compound	symmetry	case	theory	result
Ta2VTiC2	P3m1	-	MACE-MPA-0 (machine-learned potential)	shear modulus (VRH average) 76.57 GPa; modulus of elasticity (Hill average) 205.1 GPa; second-order elastic constant C11 405.7 GPa; second-order elastic constant C12 129.5 GPa; second-order elastic constant C13 113.3 GPa; second-order elastic constant C33 392.6 GPa
Ba3PtCrO6	C2/c, monoclinic	-	PBE+U	max. atomic spin moment ms 3.670 μB
Ba(OH)2·H2O	Pm	-	r2SCAN, on the structure from r2SCAN+rVV10, of the electrons alone	n_r2SCAN 1.664; Δn (r2SCAN) 0.082
Mn8Al9Si7	P4mm	double counting: fixed, kelvin: 600	PBEsol+DMFT at 600 K with a fixed double counting, paramagnetic	DMFT-calculated electronic gap of the paramagnet 0.0 eV; DMFT mass enhancement 1.4; Sommerfeld constant per formula unit calculated within DMFT 43.8 mJ/(mol K²); max. long-lived local moment mz (DMFT, PM phase) 0.3 μB; maximum DMFT instantaneous local moment √⟨m_z²⟩ 1.79 μB
Mg2TeI2	R-3m, rhombohedral	-	derived from HSE06+D3 and from r2SCAN's bands fitted to HSE06's (with spin-orbit coupling)	computed E_gap with SO coupling 2.04 eV
(101)-oriented CaAu surface	Pnma, orthorhombic	-	PBE	surface energy σ 0.67 J/m^2
PtB8O6	P-3, trigonal	-	r²SCAN	atomic volume 11.7 Å3/atom
LaAl2Ge2	P-3m1, trigonal	uniaxial ε_[0001] = +2%, ε⊥ = 0	AM05	average DOS within approximately ±0.2 eV of the Fermi level 0.370 states/eV per atom; E_strain 3.472 meV atom⁻¹; tension-positive uniaxial stress 2.315 GPa